Calculations on the (110) surface plane of orthorhombic Cu7Ag (space group #47) with DFT (r2SCAN) (remark: on (110), next to Ag and Cu) yield a r2SCAN dissociative adsorption energy of H2O (adjacent fragments) of -0.39 eV.